crystal; symmetry; case; functional; volume [Å³/atom]
cesium chromium telluride Cs4CrTe4; I-42m; -; LDA; 43.5
Rh6Pt; C2/m; -; r2SCAN+rVV10; 13.8
Sm2Mo2C3; C2/m; -; r²SCAN; 15.6
Mn-Ni-In compound Mn2NiIn3; P4/mmm; +1% biaxial strain in the (110) plane; PBEsol; 16.2